Crystal & Symmetry & Method & Result \\
\hline
orthorhombic intermetallic CoNi$_{14}$Rh & Amm2 & r2SCAN & local magnetic moment on Co 2.06 μB; local magnetic moment on Rh 0.78 μB \\
triclinic K$_2$CoCr$_4$O$_{14}$·2H$_2$O & P$\bar{1}$ & r²SCAN+U & local magnetic moment on Co 2.60 μB \\
tetragonal lithium plutonium titanium fluoride (Li$_2$PuTiF$_8$) & I$\bar{4}$ & r²SCAN+U & local magnetic moment on Pu 4.45 μB; local magnetic moment on Ti 0.78 μB \\
tetragonal intermetallic Fe$_2$MnAl & P4/mmm & r2SCAN & local magnetic moment on Fe 2.64 μB; local magnetic moment on Mn 3.10 μB; local magnetic moment on Al -0.15 μB \\
rhombohedral silver manganese fluoride (Ag$_6$MnF$_{12}$) & R$\bar{3}$ & r²SCAN+U & local magnetic moment on Ag -0.23 μB; local magnetic moment on Mn 2.63 μB \\
rhombohedral rubidium neptunium plutonium sulfide (Rb$_3$NpPu$_3$S$_8$) & R$\bar{3}$m & r²SCAN+rVV10 & local magnetic moment on Np 3.04 μB; local magnetic moment on Pu 4.72 μB \\
triclinic C$_{10}$H$_{24}$CoN$_2$O$_{16}$S$_2$ & P$\bar{1}$ & r²SCAN+U+rVV10 & local magnetic moment on Co 2.62 μB \\
cubic ordered Hf$_{0.5}$Zr$_{0.5}$Co & Fm$\bar{3}$m & r2SCAN & local magnetic moment on Hf -0.20 μB; local magnetic moment on Zr -0.20 μB; local magnetic moment on Co 1.46 μB \\
orthorhombic intermetallic Fe$_2$CoAl & Pmmm & r2SCAN & local magnetic moment on Co 1.47 μB; local magnetic moment on Al -0.11 μB \\
monoclinic Na$_2$Cu(SO$_4$)$_2$·2H$_2$O & P2$_1$/c & r2SCAN & local magnetic moment on Cu 0.73 μB \\
hexagonal intermetallic Y$_2$Co$_3$Ga & P6$_3$/mmc & r2SCAN & local magnetic moment on Y -0.23 μB; local magnetic moment on Co 1.76 μB \\
orthorhombic gadolinium cobalt carbide (GdCoC$_2$) & Amm2 & r2SCAN & local magnetic moment on Gd 6.97 μB; local magnetic moment on Co -0.13 μB \\
orthorhombic intermetallic TiFe$_6$Ga$_6$ & Immm & r2SCAN & local magnetic moment on Ti -0.08 μB \\
tetragonal francium molybdenum fluoride (Fr$_3$MoF$_8$) & I$\bar{4}$2m & r²SCAN+U & local magnetic moment on Mo 0.61 μB \\
CuPtTaO6 & P42nm & r²SCAN+U & local magnetic moment on Cu 0.88 μB; local magnetic moment on Pt 0.19 μB \\
LiEuB3S6 & Cc & r2SCAN & local magnetic moment on Eu 6.85 μB \\
monoclinic Tl2UI4F2 & C2/m & r²SCAN+U & local magnetic moment on U 1.57 μB; local magnetic moment on F -0.04 μB \\
monoclinic intermetallic Sc$_6$PtAl$_3$ & P2$_1$/m & r2SCAN & local magnetic moment on Pt 0.06 μB \\
triclinic CuNi$_2$Mn$_3$(PO$_4$)$_6$ & P1 & r²SCAN+U & local magnetic moment on Cu 0.80 μB \\
cubic Cs$_2$NaCmF$_6$ & Fm$\bar{3}$m & r2SCAN & site-projected magnetic moment of curium 6.35 μB \\
Mg3MnCo8 & R3m & r2SCAN & local magnetic moment on Mn 3.83 μB \\
orthorhombic Fr2Pd3US6 & Fmmm & r²SCAN+rVV10 & local magnetic moment on U 1.80 μB \\
monoclinic barium cerium plutonium oxide (Ba$_4$CePu$_3$O$_{12}$) & Cm & r²SCAN+U & local magnetic moment on Ce 0.03 μB \\
monoclinic lanthanum copper platinum oxide (La$_2$CuPtO$_6$) & P2$_1$/c & r²SCAN+U & local magnetic moment on Cu 0.68 μB; local magnetic moment on Pt 0.03 μB \\